First-principles data

Task: estimate the r2SCAN result for In5GaSn [Pbcm].
Answer: cell volume V 717.4 Å³ and number of formula units Z 4